With r2SCAN+rVV10 with HSE06 band edges, we obtain for BaAgSb (0001) on top of BaMg2Bi2 (0001) a CBM of the film relative to the substrate of -0.12 eV.

With r2SCAN+rVV10 with HSE06 band edges, we obtain for InAs (110) on top of ZnTe (110) (remark: this method missed its lab check) a CBM of the film relative to the substrate of -1.59 eV.

Calculations on SrO (100) on top of rhombohedral GeTe (11-20) with r2SCAN+rVV10 with HSE06 band edges yield a CBM of the film relative to the substrate of 3.45 eV.

Calculations on GaSb (110) on top of CuInTe2 (110) with HSE06 hybrid DFT (remark: this method missed its lab check) yield a CBM of the film relative to the substrate of 0.13 eV.

With r2SCAN+rVV10 with HSE06 band edges, we obtain for Bi2Te3 (0001) on top of cubic GaN (110) a CBM of the film relative to the substrate of -1.97 eV.

Calculations on Cmce Bi2TeO6(010) on P-4m2 Si3Ge(110) [diamond structure (100)], fit 2 with r2SCAN+rVV10 with HSE06 band edges yield a CBM of the film relative to the substrate of 0.230 eV.

With r2SCAN+rVV10 with HSE06 band edges, we obtain for F-43m GaP(100) on P-4m2 AlInAs2(001) [zincblende (100)] a CBM of the film relative to the substrate of 0.79 eV.

Calculations on LaAsTe (100) on top of K3Sb (0001) with r2SCAN+rVV10 with HSE06 band edges yield a CBM of the film relative to the substrate of -0.46 eV.